{"formula": "La7PtBr12", "sg": "R-3", "xc": "r2SCAN+rVV10", "Drude plasma energy ħΩ_p [eV]": 1.04, "root-mean-square Fermi velocity [×10⁵ m/s]": 2.75, "figure of merit ρ0λ [×10⁻¹⁶ Ω m²]": 128, "lowest free-carrier plasma energy [eV]": 0.26, "maximum plasma energy ħω_p [eV]": 1.77, "resistivity scaling figure of merit ρλ for the best axis [×10⁻¹⁶ Ω m²]": 45.2}
{"formula": "GaAlGeO₅", "sg": "Pnnm", "xc": "r2SCAN", "calculated energy band gap [eV]": 3.35}
{"formula": "DyAgTe₂", "sg": "P-42₁m", "xc": "r2SCAN+rVV10", "remark": "without LO-TO splitting", "highest phonon wavenumber at q = 0 (without LO–TO splitting) [cm⁻¹]": 154}
{"formula": "Hg3ZnSeTe3", "sg": "Cm", "xc": "PET-OMat-S (machine-learned potential)", "maximum zone-centre vibrational frequency of the computational cell [cm⁻¹]": 172.2}
{"formula": "ThCr2Si2-type PrNi2As2", "sg": "I4/mmm", "xc": "r2SCAN", "remark": "4f moments left out", "net magnetization [μB/atom]": 0.00}
{"formula": "LiNH2SO3", "sg": "Pca21", "xc": "r2SCAN", "Bader volume averaged over Li sites [Å^3]": 3.1, "Bader volume averaged over N sites [Å^3]": 16.7, "Bader volume averaged over H sites [Å^3]": 3.3, "Bader volume averaged over S sites [Å^3]": 3.9, "Bader volume averaged over O sites [Å^3]": 18.0}
{"formula": "Zr₅Sb₃", "sg": "P6₃/mcm", "xc": "r2SCAN", "spin contribution to the total magnetic moment with SOC [μB per formula unit]": 0.97}
{"formula": "(001)-oriented Fe₃AlSi₂ surface", "sg": "P4/mmm", "case": "terminated by half a layer of Si over Fe", "xc": "r2SCAN", "work function Φ [eV]": 4.69}